First-principles data

Crystal & Symmetry & Method & Unit-cell volume (Z = 4) [Å³] & Volume per atom [Å³] \\
\hline
Sc2CoSiGe & C2/m & SevenNet-0 (machine-learned potential) & 331.8 & 16.59 \\